hexagonal Xe (P6₃/mmc), at 1.5 GPa by HSE06+D3 → volume strain εV -28.77 %
trigonal SrRuTeO₆ (P312), at 5 GPa by HSE06 → volume strain εV -4.765 %
tetragonal K₂TlVSe₄ (I4̄2m), at 1 GPa by r²SCAN → volume strain εV -4.569 %
hexagonal ordered SrAgP₀.₅Sb₀.₅ (P6̄m2), at 1.5 GPa by r²SCAN → volume strain εV -2.830 %
rhombohedral Mg₂PbHg₄Se₇ (R3m), at 2 GPa by HSE06 → volume strain εV -3.862 %
tetragonal VF₅ (P4/n), at 3 GPa by HSE06+D3 → volume strain εV -16.96 %
CuTiNS (R-3m), at 8 GPa by r²SCAN → volume strain εV -4.776 %
ferroelectric LiTaO3 (R3c), at 10 GPa by r²SCAN → volume strain εV -6.291 %
rhombohedral SiBr₃ (R3̄), at 2 GPa by HSE06+D3 → volume strain εV -18.40 %
tetragonal ordered Zr₂.₅Ti₁.₅CoAg₃ (I4mm), at 2.5 GPa by GGA-PBEsol → volume strain εV -1.940 %